DFT results

tetragonal Rh2NbGe in I4/mmm by r2SCAN -> reflectance (λ = 450 nm) 54 %, reflectance (λ = 550 nm) 52 %, reflectance (λ = 633 nm) 53 %, reflectance (λ = 650 nm) 52 %
tetragonal BaNi6P2 in P4/mmm by r2SCAN -> reflectance (λ = 450 nm) 46 %, reflectance (λ = 550 nm) 54 %, reflectance (λ = 633 nm) 58 %, reflectance (λ = 650 nm) 58 %
orthorhombic CaCo2PtSi2 in Imma by r2SCAN -> reflectance (λ = 450 nm) 45 %, reflectance (λ = 550 nm) 48 %, reflectance (λ = 633 nm) 50 %, reflectance (λ = 650 nm) 51 %
orthorhombic La2RuAg in Amm2 by r2SCAN -> reflectance (λ = 450 nm) 52 %, reflectance (λ = 550 nm) 55 %, reflectance (λ = 633 nm) 56 %, reflectance (λ = 650 nm) 56 %